With r2SCAN+rVV10, we obtain for ZnIn2Te3Se [P1] an average QTAIM charge of Zn of 0.63 e, an average QTAIM charge of In of 0.88 e, an average QTAIM charge of Te of -0.54 e and an average QTAIM charge of Se of -0.78 e.

With r2SCAN, we obtain for ScMgGe [Pnma, No. 62] an average QTAIM charge of Sc of 1.43 e, an average QTAIM charge of Mg of 1.49 e and an average QTAIM charge of Ge of -2.91 e.

With r2SCAN, we obtain for LaNi6Zn6 [Immm, No. 71] an average QTAIM charge of La of 1.44 e, an average QTAIM charge of Ni of -0.34 e and an average QTAIM charge of Zn of 0.10 e.

Calculations on Tl2UI2Br4 [C2/m] with r2SCAN+U yield an average QTAIM charge of Tl of 0.73 e, an average QTAIM charge of U of 2.18 e, an average QTAIM charge of I of -0.58 e and an average QTAIM charge of Br of -0.62 e.

Calculations on TlOs(SO4)2 [C2/m, No. 12] with r2SCAN yield an average QTAIM charge of Tl of 0.90 e, an average QTAIM charge of Os of 1.82 e, an average QTAIM charge of S of 4.04 e and an average QTAIM charge of O of -1.35 e.

Calculations on CsAg2GaF6 [R-3, No. 148] with r2SCAN yield an average QTAIM charge of Cs of 0.92 e, an average QTAIM charge of Ag of 0.78 e, an average QTAIM charge of Ga of 2.19 e and an average QTAIM charge of F of -0.78 e.

With r2SCAN+U+rVV10, we obtain for Rb3Mo2Br9 [P63/mmc, No. 194] an average QTAIM charge of Rb of 0.87 e, an average QTAIM charge of Mo of 1.50 e and an average QTAIM charge of Br of -0.62 e.

Calculations on SrMg2In4Al [R-3m, No. 166] with r2SCAN yield an average QTAIM charge of Sr of 1.35 e, an average QTAIM charge of Mg of 1.35 e, an average QTAIM charge of In of -1.05 e and an average QTAIM charge of Al of 0.16 e.

With r2SCAN, we obtain for Ba2MgZn2 [C2/c, No. 15] an average QTAIM charge of Ba of 1.04 e, an average QTAIM charge of Mg of 0.40 e and an average QTAIM charge of Zn of -1.24 e.

Calculations on Sc2Pd3Cu3 [Pmmm, No. 47] with r2SCAN yield an average QTAIM charge of Sc of 1.64 e, an average QTAIM charge of Pd of -0.81 e and an average QTAIM charge of Cu of -0.28 e.

With r2SCAN, we obtain for YAuZn3 [P21/m, No. 11] an average QTAIM charge of Y of 1.72 e, an average QTAIM charge of Au of -1.31 e and an average QTAIM charge of Zn of -0.14 e.

With r2SCAN+rVV10, we obtain for Dy(OH)2Cl [P21/m, No. 11] an average QTAIM charge of Dy of 2.25 e, an average QTAIM charge of O of -1.33 e, an average QTAIM charge of H of 0.59 e and an average QTAIM charge of Cl of -0.77 e.

Calculations on Sc6P3TeS2 [C2/m, No. 12] with r2SCAN yield an average QTAIM charge of Sc of 1.66 e, an average QTAIM charge of P of -1.90 e, an average QTAIM charge of Te of -1.28 e and an average QTAIM charge of S of -1.50 e.

With r2SCAN+rVV10, we obtain for LaBiSb [Cmcm, No. 63] an average QTAIM charge of La of 1.43 e, an average QTAIM charge of Bi of -0.78 e and an average QTAIM charge of Sb of -0.64 e.

Calculations on NiAu3As8 [R-3, No. 148] with r2SCAN yield an average QTAIM charge of Ni of 0.14 e, an average QTAIM charge of Au of -0.25 e and an average QTAIM charge of As of 0.08 e.

With r2SCAN, we obtain for K2Al2Si3O10 [Fdd2] an average QTAIM charge of K of 0.90 e, an average QTAIM charge of Al of 2.58 e, an average QTAIM charge of Si of 3.33 e and an average QTAIM charge of O of -1.70 e.

With r2SCAN+rVV10, we obtain for RbCoOSe [P21] an average QTAIM charge of Rb of 0.81 e, an average QTAIM charge of Co of 1.21 e, an average QTAIM charge of O of -1.24 e and an average QTAIM charge of Se of -0.78 e.

With r2SCAN, we obtain for CrCoAl12 [Amm2] an average QTAIM charge of Co of -4.47 e and an average QTAIM charge of Al of 0.63 e.

Calculations on C17H12ClNO [P-1, No. 2] with r2SCAN+rVV10 yield an average QTAIM charge of C of 0.09 e, an average QTAIM charge of H of 0.11 e, an average QTAIM charge of O of -1.25 e, an average QTAIM charge of N of -1.34 e and an average QTAIM charge of Cl of -0.27 e.

With r2SCAN, we obtain for Zn2P2S7 [C2, No. 5] an average QTAIM charge of Zn of 0.97 e, an average QTAIM charge of P of 1.59 e and an average QTAIM charge of S of -0.73 e.

With r2SCAN, we obtain for Sc3Pd2AuIn3 [P-62m, No. 189] an average QTAIM charge of Sc of 1.58 e, an average QTAIM charge of Pd of -1.48 e, an average QTAIM charge of Au of -1.36 e and an average QTAIM charge of In of -0.14 e.

Calculations on LaRh2Ga3 [Cmcm, No. 63] with r2SCAN yield an average QTAIM charge of La of 1.49 e, an average QTAIM charge of Rh of -0.88 e and an average QTAIM charge of Ga of 0.09 e.

Calculations on Co2Rh3 [C2/m, No. 12] with r2SCAN yield an average QTAIM charge of Co of 0.33 e and an average QTAIM charge of Rh of -0.22 e.

With r2SCAN, we obtain for Al2CrS4 [I-4, No. 82] an average QTAIM charge of Al of 2.35 e, an average QTAIM charge of Cr of 1.24 e and an average QTAIM charge of S of -1.48 e.

Calculations on RbYbInSe3 [Cmcm, No. 63] with r2SCAN+rVV10 yield an average QTAIM charge of Rb of 0.82 e, an average QTAIM charge of Yb of 1.55 e, an average QTAIM charge of In of 0.96 e and an average QTAIM charge of Se of -1.11 e.

With r2SCAN, we obtain for La2NiGa3 [Fmmm, No. 69] an average QTAIM charge of La of 1.47 e, an average QTAIM charge of Ni of -0.76 e and an average QTAIM charge of Ga of -0.73 e.

With r2SCAN, we obtain for Mg2PdAu4Zn [P4/mmm] an average QTAIM charge of Mg of 1.64 e, an average QTAIM charge of Pd of -0.30 e, an average QTAIM charge of Au of -0.85 e and an average QTAIM charge of Zn of 0.44 e.

With r2SCAN, we obtain for Hf4MoZn3 [P4/mmm] an average QTAIM charge of Hf of 1.09 e, an average QTAIM charge of Mo of -1.24 e and an average QTAIM charge of Zn of -1.04 e.

Calculations on TbNiBC [P4/nmm, No. 129] with r2SCAN yield an average QTAIM charge of Tb of 1.78 e, an average QTAIM charge of Ni of -0.13 e, an average QTAIM charge of B of 0.51 e and an average QTAIM charge of C of -2.16 e.

With r2SCAN+U, we obtain for Yb2V2O7 [Fd-3m] an average QTAIM charge of Yb of 2.15 e, an average QTAIM charge of V of 2.26 e and an average QTAIM charge of O of -1.26 e.

With r2SCAN+rVV10, we obtain for C4H12AgCsN2O8S4 [C2/c, No. 15] an average QTAIM charge of S of 3.14 e.

With r2SCAN, we obtain for SrCaCu3 [Cmcm, No. 63] an average QTAIM charge of Sr of 1.34 e, an average QTAIM charge of Ca of 1.30 e and an average QTAIM charge of Cu of -0.88 e.